Q: What does DFT-r2SCAN give for Au8In2Al3 (space group Cmmm)?
A: The Au 5d contribution to N(EF) in states per eV per Au atom is 0.087, the In 5s contribution to N(EF) in states per eV per In atom is 0.12, the In 5p contribution to N(EF) in states per eV per In atom is 0.46 and the Al 3p contribution to N(EF) in states per eV per Al atom is 0.31.